Co3Ga2Sn (P4/nmm)
functional: r²SCAN
volume of the unit cell: 174.6 Å³
number of atoms in the cell: 12

δ-molybdenum mononitride (P6$_{3}$mc, no. 186)
functional: OFR2
conventional cell volume: 159.9 Å³
number of atoms in the cell: 16
volume per atom: 9.991 Å³

MnGaP2O8 (C2)
functional: GGA-PBEsol
unit cell volume (Z = 2): 329.9 Å³

MgBeSnPbP2As2 (P1)
functional: SG4
unit cell volume: 189.1 Å³
number of formula units Z: 1

SrNi$_{2}$(AsO$_{4}$)$_{2}$ (R$\bar{3}$, no. 148)
functional: r2SCAN+U
unit cell volume (hexagonal axes, 39 atoms): 471.1 Å³

MnRuBr$_{6}$ (C2/m, no. 12)
functional: r2SCAN+rVV10
cell volume (16 atoms): 434.8 Å³

Nb2Rh2GaSb (I-42d)
functional: r²SCAN
unit cell volume (Z = 4): 445.9 Å³

HfVMo$_{2}$N$_{2}$ (Amm2, no. 38)
functional: r²SCAN
volume of the unit cell (Z = 2): 151.1 Å³

ScInN$_{2}$ (R$\bar{3}$m, no. 166)
functional: GGA-PBE
volume of the conventional unit cell (hexagonal axes, 12 atoms): 148.3 Å³

Cd$_{2}$AsI (P3m1, no. 156)
functional: r2SCAN+rVV10
volume of the conventional unit cell: 132.9 Å³
number of atoms in the cell: 4

TaMnRh$_{2}$ (P4/mmm, no. 123)
functional: r²SCAN
remark: doubtful: it relaxed to a cell whose proportions differ from the given one's by over 8%
conventional cell volume (4 atoms): 58.95 Å³

4H-tin disulfide
functional: HSE06+D3
unit cell volume (Z = 2): 130.9 Å³

Pt$_{3}$Au$_{2}$ (P$\bar{3}$m1, no. 164)
functional: HSE
cell volume V (5 atoms): 80.35 Å³

Ti5MoC3N3 (P3m1)
functional: AM05
cell volume V (Z = 1): 115.8 Å³

Hf$_{4}$InGaC$_{2}$ (C2/m, no. 12)
functional: PET-OMat-S (machine-learned potential)
unit cell volume: 548.9 Å³
number of formula units Z: 4

NiSc2SnO6 (P-6m2)
functional: CHGNet 0.3.0 (machine-learned potential)
unit cell volume (10 atoms): 123.7 Å³

Ta2Bi2N (P-3m1)
functional: r²SCAN
conventional cell volume: 104.9 Å³
number of formula units Z: 1

BaMgAg2In2 (P-3m1)
functional: optB86b-vdW
cell volume (Z = 1): 156.7 Å³
volume per atom: 26.12 Å³

In4SbAs3 (P-43m)
functional: GGA-PBEsol
unit-cell volume: 236.6 Å³
number of formula units Z: 1

In$_{2}$AlNSb$_{2}$ (F222, no. 22)
functional: PET-OMAD-S (machine-learned potential)
volume of the unit cell: 511.9 Å³
number of atoms in the cell: 24
volume per atom: 21.33 Å³

YPdP (P63/mmc)
functional: r2SCAN+rVV10
unit cell volume (Z = 2): 111.8 Å³

ZrSn$_{3}$SSe$_{7}$ (Cm, no. 8)
functional: r2SCAN+rVV10
volume of the conventional unit cell: 624.1 Å³
number of atoms in the cell: 24

SrSiVSbO$_{8}$ (P3, no. 143)
functional: r²SCAN
conventional cell volume: 157.0 Å³
number of atoms in the cell: 12

SrAu$_{2}$F$_{8}$ (I4/m, no. 87)
functional: r²SCAN
unit cell volume: 372.7 Å³
number of formula units Z: 2
volume per atom: 16.94 Å³